Calculated properties

| Compound | Case | Functional | Result |
|---|---|---|---|
| Fm-3m Al(110) on Fm-3m Li2S(111) | - | r2SCAN+rVV10 | shortest interatomic distance across the interface 2.60 Å; dipole potential step across the interface 1.34 eV |
| orthorhombic PbZrO₃ | substitutional lithium on the lead site | r2SCAN, against HSE06's band edges | acceptor level above the VBM 0.35 eV; depth of the defect's deepest level from the nearer band edge 0.35 eV |